Calculated properties

When baddeleyite-type TaON is calculated with r²SCAN, the conventional cell volume is 127.9 Å³, the number of atoms in the cell is 12 and the volume per atom is 10.66 Å³.

When MgNa2Si in P63/mmc, No. 194 is calculated with r²SCAN+rVV10, the conventional cell volume is 186.6 Å³, the number of atoms in the cell is 8 and the volume per atom is 23.33 Å³.

When OsZr in Pm-3m is calculated with PBE, the conventional cell volume is 35.30 Å³ and the number of formula units Z is 1.

We ran PBEsol on PdLaAs in I41md, No. 109 and found that its conventional cell volume (Z = 4) is 264.2 Å³.